Simulation summary

AgCuSiSe3 (space group P2_1, no. 4) by hybrid DFT (HSE06) -> average distance d_avg from Cu to the 4 nearest atoms 2.445 Å, average distance d_avg from Ag to the 4 nearest atoms 2.669 Å